| crystal | symmetry | functional | r2SCAN spin splitting at the valence band maximum [meV] | r²SCAN linear spin-splitting constant α_VBM [eV Å] | Rashba character of the spin texture around the valence band maximum in r²SCAN [%] | r2SCAN spin splitting at the conduction band minimum [meV] | linear-in-k spin-splitting parameter of the conduction band edge from r²SCAN [eV Å] |
|---|---|---|---|---|---|---|---|
| BiInF8 | C2/m | r2SCAN with spin-orbit coupling | 0.000 | 0.00 | 0.00 | 0.000 | 0.00 |